rigid-ion Morse (force field) gives Sr2ZrTiO6 (#25) (remark: doubtful) a unit cell volume (10 atoms) of 133.2 Å³.
DFT-r2SCAN predicts that ZrNb2C (Cmmm) has a unit cell volume of 131.0 Å³, a number of atoms in the cell of 8 and a volume per atom of 16.37 Å³.